* F6PaRb (space group Cmme): rVV10 volume of the conventional unit cell (32 atoms) 612.1 Å³, volume per atom 19.13 Å³
* ScGa3O5 (space group C2/m): HSE06 hybrid DFT unit cell volume (Z = 4) 482.0 Å³
* GdRh3 (space group Pm-3m): r2SCAN meta-GGA cell volume V 65.60 Å³, number of formula units Z 1
* PdRhSc2 (space group P4/mmm): GGA-PBEsol conventional cell volume 67.17 Å³, number of atoms in the cell 4
* GeNi2Si (space group Pmc21): GGA-PBEsol unit cell volume 99.81 Å³, number of atoms in the cell 8, volume per atom 12.48 Å³
* Al4Co5Ge (space group P4/mmm): MACE-MPA-0 (machine-learned potential) conventional cell volume (Z = 1) 116.2 Å³, volume per atom 11.62 Å³
* LiBi (space group P4/mmm): r2SCAN meta-GGA unit cell volume (2 atoms) 47.80 Å³, volume per atom 23.90 Å³
* Ba2Ca2H5RbS4Sr2 (space group Ccce): r2SCAN meta-GGA unit cell volume (Z = 4) 1492 Å³
* HfO6Pb2Ti (space group P4mm): DFT-LDA unit cell volume 128.4 Å³, number of atoms in the cell 10
* BaLaLuO6Ti (space group Pc): r2SCAN meta-GGA unit cell volume (20 atoms) 274.6 Å³, volume per atom 13.73 Å³
* SnSiO4 (space group Pmmm): SevenNet-0 (machine-learned potential) unit cell volume 124.3 Å³, number of formula units Z 2
* AuBa2Ca (space group P4/mmm): HSE06 hybrid DFT cell volume V (Z = 1) 173.0 Å³, volume per atom 43.25 Å³
* Mg (space group I4/mmm): DFT-LDA cell volume 43.21 Å³, number of atoms in the cell 2
* C16H17IO3 (space group P-1): r2SCAN+rVV10 volume of the unit cell (Z = 2) 715.6 Å³
* AlGaIn2Zr4 (space group Cmmm): PET-OMat-S (machine-learned potential) volume of the conventional unit cell (32 atoms) 662.6 Å³
* CuNOTh (space group P4/nmm): GGA-PBEsol volume of the conventional unit cell (Z = 2) 100.9 Å³
* Y2SbTe (space group P4/mmm): HSE06 hybrid DFT unit cell volume (Z = 1) 116.8 Å³
* Al3Ni5 (space group Cmmm): GGA-PBEsol volume of the unit cell (Z = 2) 181.0 Å³
* BiLa3O2 (space group I4/mmm): r2SCAN meta-GGA unit cell volume (12 atoms) 287.4 Å³, volume per atom 23.95 Å³
* AlCl6Li3 (space group R3): HSE06 hybrid DFT unit cell volume (hexagonal axes, 30 atoms) 763.5 Å³
* H7NPb2S (space group Cc): rVV10 unit cell volume 657.9 Å³, number of atoms in the cell 44
* Br4EuLi (space group I41/a): r2SCAN+rVV10 unit cell volume (24 atoms) 666.7 Å³, volume per atom 27.78 Å³
* Cu2O (space group Fd-3m): r2SCAN meta-GGA cell volume (24 atoms) 587.3 Å³
* BNi2 (space group I4/mcm): r2SCAN meta-GGA conventional cell volume (12 atoms) 102.3 Å³
* Ca9N2Sb3 (space group P-3m1): r2SCAN+rVV10 unit cell volume (14 atoms) 346.9 Å³
* moganite (O2Si): r2SCAN+rVV10 unit-cell volume (36 atoms) 437.4 Å³
* MoNb2Pt (space group Fm-3m): PET-OMAD-S (machine-learned potential) cell volume V 261.5 Å³, number of atoms in the cell 16
* Cs4NaNp3Se8 (space group R-3m): r2SCAN+rVV10 unit-cell volume (hexagonal axes, 48 atoms) 1588 Å³
* IrNb5 (space group Cmmm): optB88-vdW volume of the unit cell 209.4 Å³, number of formula units Z 2, volume per atom 17.45 Å³
* PtNi3Al4 (space group Im-3m): PET-OMat-S (machine-learned potential) unit-cell volume 205.3 Å³, number of formula units Z 2
* BrMoTe4 (space group P-1): SevenNet-l3i5+D3(BJ) (machine-learned potential) volume of the unit cell 349.5 Å³, number of formula units Z 2
* Hg2PoS (space group F-43m): r2SCAN+rVV10 unit cell volume 2016 Å³, number of atoms in the cell 64